First-principles data

SrBa3S4 [P4/mmm]; vdW-DF; hole eff. mass (directional harmonic avg.) 0.604 m_0
monoclinic C38H22 [P21/c, #14], at 1 gigapascals; PBEsol+D3; hole eff. mass (directional harmonic avg.) 2.755 m_0
tetragonal MoWCdSrO8 [I-4, #82]; LDA (remark: doubtful); hole eff. mass (directional harmonic avg.) 2.480 m_0
trigonal SrGeSO6 [P312, #149]; PBEsol (remark: doubtful); hole eff. mass (directional harmonic avg.) 4.611 m_0
hexagonal BP [P63/mmc, #194]; rev-vdW-DF2; hole eff. mass (directional harmonic avg.) 0.330 m_0
rhombohedral BiPbSbB2O7 [R3, #146], using the BaBiSbB2O7 cell parameters; PBEsol; hole eff. mass (directional harmonic avg.) 0.659 m_0
Bi4STe5 [Cm], +2.25% shear strain between [010] and [001]; r2SCAN+D3(BJ); hole eff. mass (directional harmonic avg.) 0.188 m_0; strain energy per atom 1.344 meV/atom; shear component of the stress tensor 0.571 GPa
monoclinic Al4GaInSe6 [Cm, #8], sheared by +3.38% between the [010] and [001] axes; SCAN+rVV10; hole eff. mass (directional harmonic avg.) 1.337 m_0
rhombohedral ZnSrSi2O6 [R-3, #148], using the SrZnC2O6 cell parameters; r²SCAN; hole eff. mass (directional harmonic avg.) 1.939 m_0
rhombohedral Ga6InN7 [R3, #146]; r²SCAN; hole eff. mass (directional harmonic avg.) 0.344 m_0
orthorhombic Al3In4Sb4As3 [Imm2, #44]; r²SCAN; hole eff. mass (directional harmonic avg.) 0.121 m_0
monoclinic Sc4S3O3 [C2, #5]; BLYP; hole eff. mass (directional harmonic avg.) 0.698 m_0